Simulation summary

Q: What does r²SCAN+rVV10 give for C16H39NaO6Si3 (space group R3)?
A: The modulus of elasticity in shear is 4.6 GPa, the Young's modulus E is 11.6 GPa, the Poisson ratio (ν) is 0.27, the D_calc is 1.28 g/cm³, the bulk modulus B is 8.2 GPa and the Ranganathan–Ostoja-Starzewski anisotropy index is 1.1.

Q: What does GGA-PBEsol give for Pb2Sc4O (space group I4/mmm)?
A: The modulus of elasticity in shear is 32 GPa and the Young's modulus E is 86 GPa.

Task: estimate the r²SCAN result for YKO2 (space group R-3m).
Answer: modulus of elasticity in shear 54.9 GPa, Young's modulus E 137 GPa, Poisson ratio (ν) 0.24, D_calc 4.15 g/cm³, bulk modulus B 87.3 GPa and Ranganathan–Ostoja-Starzewski anisotropy index 0.66

Task: estimate the r²SCAN+rVV10 result for Be2N3O9F (space group C2).
Answer: modulus of elasticity in shear 6 GPa and Young's modulus E 17 GPa

Task: estimate the GGA-PBEsol result for Bi2Sn2La5 (space group Cmce).
Answer: modulus of elasticity in shear 18 GPa and Young's modulus E 50 GPa

Q: What does r²SCAN give for SnAgMgSc (space group Pmmm)?
A: The modulus of elasticity in shear is 37.5 GPa, the Young's modulus E is 95.7 GPa, the Poisson ratio (ν) is 0.28, the D_calc is 5.95 g/cm³, the bulk modulus B is 70.5 GPa and the Ranganathan–Ostoja-Starzewski anisotropy index is 0.73.

Task: estimate the r²SCAN result for AuAgF6 (space group R-3).
Answer: modulus of elasticity in shear 7.5 GPa, Young's modulus E 17.3 GPa, Poisson ratio (ν) 0.16, D_calc 5.16 g/cm³, bulk modulus B 6.0 GPa and Ranganathan–Ostoja-Starzewski anisotropy index 7.7

Task: estimate the r²SCAN result for dysprosium borate (space group R-3c).
Answer: modulus of elasticity in shear 61 GPa and Young's modulus E 161 GPa

Q: What does r²SCAN+U give for Tc3FeCu3LaO12 (space group R-3)?
A: The modulus of elasticity in shear is 100 GPa and the Young's modulus E is 260 GPa.

Q: What does r²SCAN+rVV10 give for NaBaHgBi (space group F-43m)?
A: The modulus of elasticity in shear is 11 GPa and the Young's modulus E is 30 GPa.

Q: What does r²SCAN give for Mg6Zn5In (space group P2/m)?
A: The modulus of elasticity in shear is 18.1 GPa, the Young's modulus E is 49.0 GPa, the Poisson ratio (ν) is 0.35, the D_calc is 4.44 g/cm³, the bulk modulus B is 54.5 GPa and the Ranganathan–Ostoja-Starzewski anisotropy index is 6.9.

Task: estimate the r²SCAN result for Li2SnSe3 (space group Cc).
Answer: modulus of elasticity in shear 13 GPa and Young's modulus E 33 GPa